Computed values

Within r2SCAN, Ti3HfAl2C2 [P3m1] is found to have a unit cell volume of 116.5 Å³ and a number of formula units Z of 1.

ordered CdS0.25Te0.75 [I-42m] was studied in HSE06, where its volume of the unit cell equals 521.6 Å³, its number of atoms in the cell equals 16 and its volume per atom equals 32.60 Å³.

Within r2SCAN, Ga3AlAs3Sb [Cm] is found to have a unit cell volume of 388.2 Å³ and a number of formula units Z of 2.

SrSbS4 [P-1] was studied in MACE-MPA-0 (machine-learned potential) (remark: doubtful: it relaxed to a cell whose proportions differ from the given one's by over 8%), where its conventional cell volume (12 atoms) equals 323.3 Å³.

SrMg2Sb2 [P-3m1] was studied in LDA, where its unit cell volume equals 142.6 Å³ and its number of atoms in the cell equals 5.

ZnTe2O3F4 [Pmn21] was studied in HSE06+D3, where its unit cell volume equals 271.2 Å³ and its number of formula units Z equals 2.

Within HSE06, tin dioxide [Ima2] is found to have a volume of the conventional unit cell of 663.8 Å³, a number of atoms in the cell of 24 and a volume per atom of 27.66 Å³.

Within HSE06, MnGa2Al6 [P-62m] is found to have a unit cell volume of 140.1 Å³ and a number of formula units Z of 1.

Within PBEsol, CaCu2GaGe [I4mm] is found to have a cell volume V (10 atoms) of 170.8 Å³.

Within PET-OMat-S (machine-learned potential), Li16TaNbP8O [R3] is found to have a cell volume (hexagonal axes, Z = 3) of 1302 Å³.

Au7SnRuSb7F48 [P1] was studied in r2SCAN+rVV10, where its cell volume V (Z = 1) equals 924.8 Å³ and its volume per atom equals 14.45 Å³.

Within r2SCAN, Pd5Cu [P4/mmm] is found to have a cell volume (6 atoms) of 86.56 Å³.

Within LDA, Ta2NbCN2 [Amm2] is found to have a volume of the conventional unit cell of 134.9 Å³ and a number of atoms in the cell of 12.

Within rMS-RPBEl, hafnium disilicide [P6222] is found to have a unit-cell volume of 144.3 Å³, a number of atoms in the cell of 9 and a volume per atom of 16.03 Å³.

thallium aluminum molybdate [P-3m1] was studied in mBEEF, where its volume of the unit cell (Z = 1) equals 204.9 Å³ and its volume per atom equals 17.08 Å³.

Co2CuAl3 [P4/mmm] was studied in HSE06, where its volume of the unit cell equals 70.69 Å³ and its number of atoms in the cell equals 6.